Calculated properties

Calculations on hexagonal Cr₂AlC (0001) covered by hexagonal Ti₅Si₃ (0001) with r2SCAN+rVV10 yield a work of separation per unit area of 5.06 J/m2, a shortest distance across the interface of 2.42 Å and an interfacial contact potential of -0.31 eV.
With r2SCAN+rVV10, we obtain for the Au (111)/zircon-type YVO₄ (110) interface (remark: this method failed a lab check: a work of adhesion's change between two substrates) an interface separation energy of 0.47 J/m2, a work of adhesion Wad (at most 2γ_metal) of 0.47 J/m2 and a θc of 128 degrees.
Calculations on monoclinic Ga₂O₃ (100) covered by loellingite FeAs₂ (101) with r2SCAN+rVV10 yield a work of separation per unit area of 0.634 J/m2, a shortest distance across the interface of 2.54 Å and an interfacial dipole energy of 0.442 eV.
Calculations on cubic Dy₂O₃ (110) covered by tetragonal ZrO₂ (100) with r2SCAN+rVV10 yield a work of separation per unit area of 3.19 J/m2, a shortest distance across the interface of 2.10 Å and an interfacial dipole energy of 0.950 eV.
With r2SCAN+rVV10, we obtain for the In (101)/rock salt-type VN (001) interface an interface separation energy of 0.990 J/m2, a work of adhesion Wad (at most 2γ_metal) of 0.987 J/m2, a θc of 24.3 degrees and an interface distance d_int of 2.66 Å.
Calculations on trigonal MgCl₂ (0001) covered by rhombohedral BaGeF₆ (112̄0) with r2SCAN+rVV10 yield a work of separation per unit area of 0.17 J/m2, a shortest distance across the interface of 2.96 Å and an interfacial dipole energy of 0.16 eV.
With r2SCAN+rVV10, we obtain for Fd-3m HfW2(110) on Cmcm ScGe(001) a work of separation per unit area of 3.85 J/m2, a shortest distance across the interface of 2.46 Å and an interfacial contact potential of -0.04 eV.
With r2SCAN+rVV10, we obtain for hexagonal LiPd (101̄0) covered by C15 YNi₂ (110) a work of separation per unit area of 3.46 J/m2, a shortest distance across the interface of 2.41 Å and an interfacial contact potential of -0.44 eV.
With r2SCAN+rVV10, we obtain for the Au (001)/B-terminated aluminium diboride-type ScB₂ (0001) interface an interface separation energy of 3.03 J/m2, a work of adhesion Wad (at most 2γ_metal) of 2.79 J/m2, a θc of 0 degrees and an interface distance d_int of 2.07 Å.
With r2SCAN+rVV10, we obtain for orthorhombic Ca₃AsN (100) covered by monoclinic Ba₃P₁₄ (010) a work of separation per unit area of 1.11 J/m2, a shortest distance across the interface of 1.66 Å and an interfacial dipole energy of 2.76 eV.
Calculations on chalcopyrite AgAlTe₂ (101) covered by rhombohedral Sb₂Te₃ (0001) with r2SCAN+rVV10 yield a work of separation per unit area of 0.22 J/m2, a shortest distance across the interface of 2.89 Å and an interfacial dipole energy of -0.22 eV.
Calculations on cubic Gd₂O₃ (110) covered by rhombohedral Sb₂Te₂Se (0001) with r2SCAN+rVV10 yield a work of separation per unit area of 0.44 J/m2, a shortest distance across the interface of 3.08 Å and an interfacial dipole energy of 0.47 eV.
With r2SCAN+rVV10, we obtain for tetragonal YPO₄ (100) covered by X₁-La₂SiO₅ (010) a work of separation per unit area of 0.843 J/m2, a shortest distance across the interface of 2.20 Å and an interfacial dipole energy of -0.698 eV.
With r2SCAN+rVV10, we obtain for cubic TaN (100) covered by B2 TbMg (100) a work of separation per unit area of 2.43 J/m2, a shortest distance across the interface of 2.24 Å and an interfacial contact potential of -0.157 eV.
With r2SCAN+rVV10, we obtain for hexagonal Mg (101̄0) covered by orthorhombic Ti₃B₄ (001) a work of separation per unit area of 1.81 J/m2, a shortest distance across the interface of 2.75 Å and an interfacial contact potential of 0.241 eV.
Calculations on rhombohedral MgPdF₆ (011̄2) covered by perovskite YScO₃ (110) with r2SCAN+rVV10 yield a work of separation per unit area of 1.59 J/m2, a shortest distance across the interface of 1.97 Å and an interfacial dipole energy of -2.77 eV.
With r2SCAN+rVV10, we obtain for orthorhombic CrB (111) covered by hexagonal TaSi₂ (0001) a work of separation per unit area of 4.41 J/m2, a shortest distance across the interface of 2.01 Å and an interfacial contact potential of -0.834 eV.
Calculations on tetragonal AlInP₂ (100) [zincblende (110)] covered by tetragonal LaOF (100) with r2SCAN+rVV10 yield a work of separation per unit area of 1.92 J/m2, a shortest distance across the interface of 1.79 Å and an interfacial dipole energy of -3.01 eV.
Calculations on tetragonal ZrO₂ (100) covered by cubic Y₂O₃ (110) with r2SCAN+rVV10 yield a work of separation per unit area of 3.07 J/m2, a shortest distance across the interface of 2.09 Å and an interfacial dipole energy of -1.25 eV.
Calculations on monoclinic Sc₂Si₂O₇ (110) covered by cubic GaP (110), coincidence cell 2 with r2SCAN+rVV10 yield a work of separation per unit area of 0.620 J/m2, a shortest distance across the interface of 2.01 Å and an interfacial dipole energy of 0.509 eV.
Calculations on P6222 TaGe2(0001) on R-3c TeO3(0001) with r2SCAN+rVV10 (remark: this method failed a lab check: work of separation) yield a work of separation per unit area of 4.55 J/m2.
With r2SCAN+rVV10, we obtain for Fm-3m HoS(100) on Cmc21 Ag5SbS4(010) (remark: this method failed a lab check: work of separation) a work of separation per unit area of 0.93 J/m2.
With r2SCAN+rVV10, we obtain for the W (110)/HfO₂ (001) (tetragonal zirconia type) interface (remark: this method failed a lab check: a work of adhesion's change between two substrates) an interface separation energy of 2.15 J/m2, a work of adhesion Wad (at most 2γ_metal) of 2.15 J/m2 and a θc of 117 degrees.
Calculations on sulvanite-type Cu₃VSe₄ (110) covered by monoclinic SrNb₂O₆ (010) with r2SCAN+rVV10 yield a work of separation per unit area of 0.64 J/m2, a shortest distance across the interface of 1.91 Å and an interfacial dipole energy of -0.62 eV.